Simulation summary

Crystal	Space group	Theory	Total spin moment per formula unit [μB]
orthorhombic BaCeCuS₃	Cmcm, No. 63	r2SCAN+rVV10	0.00